First-principles data

crystal	space group	case	method	remark	result
Ca1 Ge1 La1	P-62m	-	r2SCAN	-	K0 48 GPa
Co1 F4 Sn1	C2	-	r²SCAN+U	-	total magnetic moment per atom 0.00 μB per atom
C3 Cr2 Sc2	C2/m	-	r2SCAN	-	modulus of elasticity in shear 94.2 GPa; E-modulus 239 GPa; Poisson's ratio 0.27; calculated density 4.65 g/cm3; bulk modulus (K) 171 GPa; Ranganathan–Ostoja-Starzewski anisotropy index 0.23
PdSb2	Fm-3m	-	optB88-vdW	-	min. optical phonon freq. at Γ (imag. as negative) 108.9 cm-1
Mn7Si3O14	P21	-	r²SCAN+U	-	m*_DOS (electrons) 14 m_0; effective density of states in the conduction band at 300 K 1.3e+21 cm⁻³; ΔE to next CB (same spin) 0.00 eV; effective mass of holes 46 m_0; valence-band density-of-states effective mass 12 m_0; Nv at 300 K 1.1e+21 cm⁻³
Ge5 Ni2 Pt3 Ti5	C2	P-on-Ge substitution (site 1 of 3), 1 in 10	PBEsol	-	substitution energy 0.09 eV
Na2TlNp3Te6	C2/m	-	r²SCAN+rVV10	-	mean net atomic charge of Na from Bader analysis 0.86 e; mean net atomic charge of Tl from Bader analysis 0.44 e; mean net atomic charge of Np from Bader analysis 1.66 e; mean net atomic charge of Te from Bader analysis -1.19 e
C1 Co2 Ni1 Sc1	P4/mmm	-	r²SCAN + SOC	-	mL(Ni) with spins along the c direction 0.013 μB; mL(C) with spins along the c direction 0.002 μB; cobalt orbital moment m_orb for S ∥ a 0.039 μB
F6 In1 Lu1	Fm-3m	-	r2SCAN	-	m*_DOS (electrons) 0.60 m_0; effective density of states in the conduction band at 300 K 1.2e+19 cm⁻³; ΔE to next CB 3.48 eV; effective mass of holes 6.4 m_0; valence-band density-of-states effective mass 28 m_0; Nv at 300 K 3.7e+21 cm⁻³
Pt5 Ru1	P4/mmm	-	r2SCAN	-	K0 283 GPa
tantalum zirconium silicon barium oxide glass (Ta0.62Zr0.27Si0.06Ba0.05O2.26)	-	-	r²SCAN+rVV10	a learned potential made the glass	mass density (ρ) 6.66 g/cm3
ScZr2Sb	Cmcm	-	r2SCAN	-	K0 86 GPa
Ag1 O8 Sc1 Se2	C2/m	-	GW (G0W0 from r²SCAN)	-	QP weight at the VBM 0.77; QP weight at the CBM 0.82
Ag1 La1 Pd2	Pmmn	-	r2SCAN	-	density of states at the Fermi level 0.42 per eV per atom
Ac1 O2 Se1 Y1	P4mm	-	r2SCAN	-	mean net atomic charge of Y from Bader analysis 2.15 e; mean net atomic charge of Ac from Bader analysis 2.17 e; mean net atomic charge of O from Bader analysis -1.46 e; mean net atomic charge of Se from Bader analysis -1.41 e
Si	C2/m	+3.6% biaxial strain in the (010) plane, other dimensions held	r2SCAN	-	min. optical phonon freq. at Γ (imag. as negative) 114.4 cm-1